Calculated properties

compound, symmetry, theory, result
PtCuZn3Sn2, P6_3/mmc, DFT (r2SCAN), energy above the hull (EAH) 49 meV per atom; E_coh 3.16 eV atom⁻¹; DOS at the Fermi level 0.25 per eV per atom; γ_bare 4.13 mJ/(mol K²); mass per unit volume 9.34 g/cc; DFT+SOC formation energy -0.224 eV atom⁻¹
BaCaInN, Cmcm, r2SCAN+rVV10, energy above the hull (EAH) 50 meV per atom; E_coh 3.73 eV atom⁻¹; DOS at the Fermi level 0.33 per eV per atom; γ_bare 3.16 mJ/(mol K²); mass per unit volume 4.81 g/cc
Mg2CoIn3, P6_3/mmc, DFT (r2SCAN), energy above the hull (EAH) 198 meV per atom; E_coh 2.46 eV atom⁻¹; DOS at the Fermi level 0.40 per eV per atom; γ_bare 5.64 mJ/(mol K²); mass per unit volume 6.01 g/cc
VRhGe, P4/nmm, DFT (r2SCAN), energy above the hull (EAH) 36 meV per atom; E_coh 5.15 eV atom⁻¹; DOS at the Fermi level 0.30 per eV per atom; γ_bare 2.10 mJ/(mol K²); mass per unit volume 8.85 g/cc
Ba2Sb2As, Immm, r2SCAN+rVV10, energy above the hull (EAH) 125 meV per atom; E_coh 3.58 eV atom⁻¹; DOS at the Fermi level 0.40 per eV per atom; γ_bare 4.75 mJ/(mol K²); mass per unit volume 5.86 g/cc; DFT+SOC formation energy -0.967 eV atom⁻¹
Sc2OsPt, Fm-3m, DFT (r2SCAN), energy above the hull (EAH) 44 meV per atom; E_coh 6.38 eV atom⁻¹; DOS at the Fermi level 0.21 per eV per atom; γ_bare 2.00 mJ/(mol K²); mass per unit volume 11.7 g/cc; DFT+SOC formation energy -0.892 eV atom⁻¹
Sr4ZnSn8, Pmm2, DFT (r2SCAN), energy above the hull (EAH) 111 meV per atom; E_coh 3.13 eV atom⁻¹; DOS at the Fermi level 0.42 per eV per atom; γ_bare 12.9 mJ/(mol K²); mass per unit volume 5.58 g/cc; DFT+SOC formation energy -0.456 eV atom⁻¹
GdRhPO, P4/nmm, DFT (r2SCAN), energy above the hull (EAH) 0.0 meV per atom; E_coh 6.13 eV atom⁻¹; DOS at the Fermi level 0.38 per eV per atom; γ_bare 3.56 mJ/(mol K²); mass per unit volume 8.00 g/cc
La3Ru2Pd, P4/mmm, DFT (r2SCAN), energy above the hull (EAH) 107 meV per atom; E_coh 5.08 eV atom⁻¹; DOS at the Fermi level 0.40 per eV per atom; γ_bare 5.64 mJ/(mol K²); mass per unit volume 8.71 g/cc
YbPd5Al2, I4/mmm, DFT (r2SCAN), energy above the hull (EAH) 0.0 meV per atom; E_coh 4.61 eV atom⁻¹; DOS at the Fermi level 0.85 per eV per atom; γ_bare 16.08 mJ/(mol K²); mass per unit volume 10.09 g/cc; DFT+SOC formation energy -0.907 eV atom⁻¹
HfPd2Au4, C2/m, DFT (r2SCAN), energy above the hull (EAH) 7 meV per atom; E_coh 4.48 eV atom⁻¹; DOS at the Fermi level 0.38 per eV per atom; γ_bare 6.30 mJ/(mol K²); mass per unit volume 16.47 g/cc; DFT+SOC formation energy -0.458 eV atom⁻¹
Hf3Ni2Pd2As4, Pm, DFT (r2SCAN), energy above the hull (EAH) 22 meV per atom; E_coh 5.18 eV atom⁻¹; DOS at the Fermi level 0.08 per eV per atom; γ_bare 2.1 mJ/(mol K²); mass per unit volume 10.35 g/cc; DFT+SOC formation energy -0.803 eV atom⁻¹
Ag2BiSnSe4, R3m, DFT (r2SCAN), energy above the hull (EAH) 72 meV per atom; E_coh 2.93 eV atom⁻¹; DOS at the Fermi level 0.44 per eV per atom; γ_bare 8.32 mJ/(mol K²); mass per unit volume 7.28 g/cc; DFT+SOC formation energy -0.228 eV atom⁻¹
CeCuSi, P63/mmc, DFT (r2SCAN), energy above the hull (EAH) 0.0 meV per atom; E_coh 4.81 eV atom⁻¹; DOS at the Fermi level 0.60 per eV per atom; γ_bare 4.26 mJ/(mol K²); mass per unit volume 6.26 g/cc
WAlSi, Fdd2, DFT (r2SCAN), energy above the hull (EAH) 21 meV per atom; E_coh 5.64 eV atom⁻¹; DOS at the Fermi level 0.42 per eV per atom; γ_bare 2.97 mJ/(mol K²); mass per unit volume 9.33 g/cc; DFT+SOC formation energy -0.213 eV atom⁻¹
Cr2MnCo, P4mm, DFT (r2SCAN), energy above the hull (EAH) 93 meV per atom; E_coh 3.73 eV atom⁻¹; DOS at the Fermi level 0.38 per eV per atom; γ_bare 3.60 mJ/(mol K²); mass per unit volume 7.29 g/cc
MnRhPdPt, Pmmm, DFT (r2SCAN), energy above the hull (EAH) 56 meV per atom; E_coh 4.96 eV atom⁻¹; DOS at the Fermi level 0.84 per eV per atom; γ_bare 7.92 mJ/(mol K²); mass per unit volume 13.17 g/cc; DFT+SOC formation energy -0.339 eV atom⁻¹
ScNiSn, P-62m, DFT (r2SCAN), energy above the hull (EAH) 0.0 meV per atom; E_coh 4.63 eV atom⁻¹; DOS at the Fermi level 0.29 per eV per atom; γ_bare 2.04 mJ/(mol K²); mass per unit volume 7.02 g/cc; DFT+SOC formation energy -0.646 eV atom⁻¹
NiPt8, I4/mmm, DFT (r2SCAN), energy above the hull (EAH) 0.0 meV per atom; E_coh 5.61 eV atom⁻¹; DOS at the Fermi level 1.03 per eV per atom; γ_bare 21.78 mJ/(mol K²); mass per unit volume 20.03 g/cc; DFT+SOC formation energy -0.033 eV atom⁻¹
Sc6CoRu, I4/mmm, DFT (r2SCAN), energy above the hull (EAH) 33 meV per atom; E_coh 4.63 eV atom⁻¹; DOS at the Fermi level 0.62 per eV per atom; γ_bare 11.76 mJ/(mol K²); mass per unit volume 4.30 g/cc
NiRh4Zn, C2/m, DFT (r2SCAN), energy above the hull (EAH) 72 meV per atom; E_coh 4.72 eV atom⁻¹; DOS at the Fermi level 1.29 per eV per atom; γ_bare 18.24 mJ/(mol K²); mass per unit volume 11.22 g/cc
Pd2ZnIn2, Immm, DFT (r2SCAN), energy above the hull (EAH) 82 meV per atom; E_coh 3.35 eV atom⁻¹; DOS at the Fermi level 0.38 per eV per atom; γ_bare 4.50 mJ/(mol K²); mass per unit volume 9.32 g/cc
Zr2Pt4Zn3, C2/m, DFT (r2SCAN), energy above the hull (EAH) 53 meV per atom; E_coh 5.12 eV atom⁻¹; DOS at the Fermi level 0.30 per eV per atom; γ_bare 6.30 mJ/(mol K²); mass per unit volume 13.4 g/cc; DFT+SOC formation energy -0.818 eV atom⁻¹
GdYbCd2, Fm-3m, DFT (r2SCAN), energy above the hull (EAH) 5 meV per atom; E_coh 2.43 eV atom⁻¹; DOS at the Fermi level 0.80 per eV per atom; γ_bare 7.56 mJ/(mol K²); mass per unit volume 8.71 g/cc; DFT+SOC formation energy -0.385 eV atom⁻¹
Au2Ga2Bi, I4/mmm, DFT (r2SCAN), energy above the hull (EAH) 97 meV per atom; E_coh 3.04 eV atom⁻¹; DOS at the Fermi level 0.37 per eV per atom; γ_bare 4.40 mJ/(mol K²); mass per unit volume 12.12 g/cc; DFT+SOC formation energy -0.081 eV atom⁻¹
AgPtTe4, C2/m, r2SCAN+rVV10, energy above the hull (EAH) 30 meV per atom; E_coh 3.42 eV atom⁻¹; DOS at the Fermi level 0.44 per eV per atom; γ_bare 6.24 mJ/(mol K²); mass per unit volume 8.78 g/cc; DFT+SOC formation energy -0.192 eV atom⁻¹
CuCoSe4, P2/m, DFT (r2SCAN), energy above the hull (EAH) 13 meV per atom; E_coh 3.35 eV atom⁻¹; DOS at the Fermi level 0.16 per eV per atom; γ_bare 2.22 mJ/(mol K²); mass per unit volume 6.24 g/cc
PdAu6In2, C2/m, DFT (r2SCAN), energy above the hull (EAH) 4 meV per atom; E_coh 3.47 eV atom⁻¹; DOS at the Fermi level 0.29 per eV per atom; γ_bare 6.12 mJ/(mol K²); mass per unit volume 15.65 g/cc; DFT+SOC formation energy -0.199 eV atom⁻¹
La4FeSn, P-1, DFT (r2SCAN), energy above the hull (EAH) 95 meV per atom; E_coh 4.22 eV atom⁻¹; DOS at the Fermi level 0.72 per eV per atom; γ_bare 10.26 mJ/(mol K²); mass per unit volume 6.44 g/cc; DFT+SOC formation energy -0.277 eV atom⁻¹
LaAgSbH, P4/nmm, DFT (r2SCAN), energy above the hull (EAH) 0.0 meV per atom; E_coh 3.72 eV atom⁻¹; DOS at the Fermi level 0.01 per eV per atom; γ_bare 0.08 mJ/(mol K²); mass per unit volume 7.55 g/cc; DFT+SOC formation energy -0.799 eV atom⁻¹
MoRu2Zn, Fm-3m, DFT (r2SCAN), energy above the hull (EAH) 0.0 meV per atom; E_coh 5.04 eV atom⁻¹; DOS at the Fermi level 0.19 per eV per atom; γ_bare 1.80 mJ/(mol K²); mass per unit volume 10.78 g/cc
Pt5AlSi, P4/mmm, DFT (r2SCAN), energy above the hull (EAH) 11 meV per atom; E_coh 5.98 eV atom⁻¹; DOS at the Fermi level 0.43 per eV per atom; γ_bare 7.07 mJ/(mol K²); mass per unit volume 16.23 g/cc; DFT+SOC formation energy -0.709 eV atom⁻¹